DFT results

Compound, Symmetry, Case, Functional, Result
hexagonal ScNi3Ge2, "P63/mmc, #194", -, r²SCAN, ⟨V_Bader⟩(Sc) 11.2 Å3; ⟨V_Bader⟩(Ni) 12.7 Å3; ⟨V_Bader⟩(Ge) 16.9 Å3
orthorhombic K2CdGe2O6, "C2221, #20", -, r²SCAN, m_e* 0.43 m_0
Hf2Zr4C3S3, C2/c, -, r²SCAN, ħω_p 3.15 eV; rms Fermi velocity ⟨v_F²⟩^(1/2) 5.97 ×10⁵ m/s; ρ_0 × λ 30.9 ×10⁻¹⁶ Ω m²; lowest plasma frequency ω_p 2.18 eV; maximum Drude plasma frequency 3.54 eV; ρ_0λ along the best axis 24.7 ×10⁻¹⁶ Ω m²
hexagonal CoMoN2, "P63/mmc, #194", -, r²SCAN, formation enthalpy -0.25 eV atom⁻¹
HoAu3, Pmmn, -, r²SCAN, hyperbolic bandwidth 0.00 eV; mean interband ε″ (800–2500 nm) 44
cubic ReBe3(100) surface, "Pm-3m, #221", -, GGA-PBEsol, specific surface energy 2.62 J m-2
tetragonal La2MgRh3Ge4, "P-4m2, #115", -, r²SCAN, compression modulus 115 GPa
triclinic ordered Ga0.5Al1.5O3, "P-1, #2", holes, r2SCAN + spin-orbit coupling, S at carrier concentration 1e+18 cm⁻³ and T = 600 K 756 μV K⁻¹; S at carrier concentration 1e+19 cm⁻³ and T = 600 K 558 μV K⁻¹; S at carrier concentration 1e+20 cm⁻³ and T = 600 K 360 μV K⁻¹; S at carrier concentration 1e+21 cm⁻³ and T = 600 K 171 μV K⁻¹